Computed values

According to PET-OMat-S (machine-learned potential), tetragonal Cu2NiCoLa2Si4 in P4mm has a cell volume V of 165.9 Å³, a number of atoms in the cell of 10 and a volume per atom of 16.59 Å³.
At the DFT (r2SCAN) level, tetragonal Sn2Pt5 in P4/mmm shows a cell volume V of 123.1 Å³ and a number of formula units Z of 1.
According to r2SCAN+D3(BJ), monoclinic CuScSSe in C2/m has a cell volume V of 306.3 Å³, a number of formula units Z of 4 and a volume per atom of 19.14 Å³.
At the DFT (r2SCAN) level, orthorhombic Na3ClI2 in Imm2 shows a unit-cell volume of 459.9 Å³, a number of atoms in the cell of 12 and a volume per atom of 38.32 Å³.
According to PET-MAD-S 1.6+D3(BJ) (machine-learned potential), Bi4Se4I3Cl in Cm has a volume of the unit cell of 801.3 Å³ and a number of atoms in the cell of 24.
At the DFT (r2SCAN) level, tetragonal Zn2CuTa3 in P4/mmm shows a unit-cell volume (Z = 1) of 92.45 Å³.
At the r2SCAN+rVV10 level, monoclinic Bi2ZnCa2 in P21/c shows a unit-cell volume of 585.4 Å³ and a number of formula units Z of 4.
At the DFT (r2SCAN) level, monoclinic K2VO6P in Pc shows a unit cell volume (20 atoms) of 307.4 Å³.
At the DFT (PBE) level, rhombohedral BiAg3S3 in R3c shows a volume of the conventional unit cell (hexagonal axes, 42 atoms) of 997.2 Å³.
According to SevenNet-l3i5 (machine-learned potential), triclinic K6B2Sb2AsP in P1 has a volume of the unit cell (12 atoms) of 404.3 Å³.
At the PBEsol, at 300 K with vibrations, on the crystal relaxed again in that level, orthorhombic CsSCN in Pnma shows a volume of the unit cell of 435.8 Å³, a number of formula units Z of 4 and a volume per atom of 27.24 Å³.
According to r2SCAN+rVV10, monoclinic GaZnLiSe3 in Cm has a cell volume V of 272.6 Å³ and a number of formula units Z of 2.
According to PET-OMAD-S (machine-learned potential), wurtzite ZnS in P63mc has a unit cell volume of 76.90 Å³, a number of formula units Z of 2 and a volume per atom of 19.23 Å³.
At the EAM (force field) level, rhombohedral Mg2Co3Ti2 in R3m (remark: doubtful: it relaxed to a cell whose proportions differ from the given one's by over 8%) shows a unit-cell volume (hexagonal axes) of 336.2 Å³, a number of formula units Z of 3 and a volume per atom of 16.01 Å³.
At the DFT (r2SCAN) level, tetragonal AlCuGeS4 in I-4 shows a unit cell volume (Z = 2) of 281.3 Å³.
According to PET-OMat-S (machine-learned potential), monoclinic ZnCdSn2O4 in Cm has a unit cell volume of 297.0 Å³ and a number of formula units Z of 2.
At the DFT (r2SCAN) level, rhombohedral Co6Ta6Si in R-3m shows a volume of the unit cell (hexagonal axes) of 523.8 Å³, a number of atoms in the cell of 39 and a volume per atom of 13.43 Å³.
According to DFT (r2SCAN), tetragonal CoYGe in P4/nmm has a unit cell volume (6 atoms) of 111.5 Å³.
At the DFT (r2SCAN) level, CaNi2 in P63/mmc shows a unit cell volume (Z = 4) of 181.8 Å³ and a volume per atom of 15.15 Å³.
According to MACE-MPA-0 (machine-learned potential), cubic PbSiO3 in Pm-3m has a cell volume V of 53.62 Å³ and a number of atoms in the cell of 5.
According to DFT (r2SCAN), perovskite SnCaO3 has a volume of the unit cell (Z = 4) of 247.4 Å³ and a volume per atom of 12.37 Å³.
At the DFT (r2SCAN) level, trigonal Bi2YNa3 in P-3m1 shows a cell volume V of 167.6 Å³ and a number of formula units Z of 1.
At the DFT (PBEsol) level, cubic ZnAu3 in Pm-3m shows a volume of the conventional unit cell (Z = 1) of 65.04 Å³ and a volume per atom of 16.26 Å³.
According to r2SCAN+rVV10, hexagonal Nb3SbTe3 in P63/m has a volume of the conventional unit cell of 360.1 Å³, a number of atoms in the cell of 14 and a volume per atom of 25.72 Å³.